Simulation summary

Li2MgGeTe4 [I-4] by r2SCAN → calculated E_gap 1.4 eV
Ba2PbSnSe3S [#6], +1% uniaxial strain along [001] by HSE06 → calculated E_gap 1.8 eV
Sc8IrAg2 [#12] by r2SCAN → cell volume per atom 21 Å³ per atom
Pt2NiIn [#123] by r2SCAN with spin–orbit coupling → magnetic anisotropy constant K -5.06 MJ/m³, magneto-crystalline anisotropy energy E_MCA -1.9 meV per magnetic atom, magnetic polarization J (spin only) 0.15 T
tin(IV) bromide (SnBr4) [#15], at 8 GPa by SCAN0 → calculated minimum direct energy gap 4.104 eV
Cu2HgGeTeSe3 [#8] by r2SCAN+rVV10 → magnitude of e²qQ/h at the Ge site 5.61 MHz, max. NQR freq. (Ge) 0.925 MHz, EFG tensor eigenvalue V_zz for Te 40.7 ×10²¹ V/m², electric field gradient asymmetry η at the tellurium nucleus 0.80
ordered Ti0.5Hf0.5Zn2 [#216] by LDA → DOS within ~0.2 eV of E_F 0.941 states/eV per atom, spin polarisation of the electronic states near the Fermi level -28.57 %
Mg3NiO4 [Pm-3m], temperature: 300, grain: 20 by r2SCAN+U (remark: without scattering by spins) → largest eigenvalue of κ_lat (r2SCAN+U, phonon BTE, T = 300 K) 38.87 W/m·K, r2SCAN+U BTE mean phonon thermal conductivity at 300 K neglecting phonon-isotope scattering 40.99 W/m·K, κ_L along a at 300 K (BTE, r2SCAN+U) 38.87 W/m·K, r2SCAN+U phonon thermal conductivity in the b direction at 300 K from the Boltzmann transport equation 38.87 W/m·K, c-axis lattice thermal conductivity at 300 K from the Boltzmann transport equation with r2SCAN+U 38.87 W/m·K
Pd2Sc2O7 [#227] by r2SCAN → C11 381 GPa, C12 135 GPa, C44 106 GPa
Ca4PtZn3 [#25] by PBEsol with spin–orbit coupling → superconducting energy gap 0.018 meV, London penetration depth λ_L 62 nm, coherence length 3700 nm, renormalized Sommerfeld coefficient γ_0(1 + λ_ep) 19 mJ/(K² mol of formula units), DOS at E_F summed over both spin channels 0.74 per eV per atom, Drude plasma energy 3.8 eV
CdNi2Cl6 [#162] by r2SCAN+U+rVV10 → calculated E_g^dir 3.43 eV
hexagonal Pd2Si(10-10)/rhombohedral BaNiF6(11-20) junction by r2SCAN+rVV10 (remark: this method failed a lab check: work of separation) → work of interfacial separation 1.47 J/m^2
Rh2TiIn [#139] by r2SCAN → shortest Rh–In distance 2.73 Å, shortest Rh–Ti distance 2.73 Å
La4Cu3MoO12 [P21/m] by r2SCAN+U → enthalpy of formation -2.6 eV atom⁻¹
full-Heusler YPd2Sb by HSE06 with spin–orbit coupling → intrinsic thermopower at 300 K -7 μV/K, intrinsic thermopower at 600 K -13 μV/K, intrinsic thermopower at 900 K -15 μV/K
In4N3Sb [#160] by r2SCAN → ρ_calc 6.494 g/cc, mean nearest-neighbour distance 2.244 Å, lattice parameter a 3.471 Å, unit-cell edge length c 45.81 Å, mean N-site bond distance (CN = 4) 2.153 Å